First-principles data

tetragonal Co2ZrGe3 in I4/mmm, under biaxial strain of -3% in the (001) plane / PBEsol / N(E) within ~0.4 eV of EF 0.690 states/eV per atom / E(ε) − E(0) 20.83 meV/atom / average in-plane normal stress (+ tensile, − compressive) -7.457 GPa
tetragonal AuAg2Mn in I4/mmm / r2SCAN / occupation n_3d per Mn atom 5.4 / DOS-weighted average of E − EF over occupied Mn 3d states -3.67 eV / occupation n_4d per Ag atom 9.8 / DOS-weighted average of E − EF over occupied Ag 4d states -5.01 eV / occupation n_5d per Au atom 9.7 / DOS-weighted average of E − EF over occupied Au 5d states -4.80 eV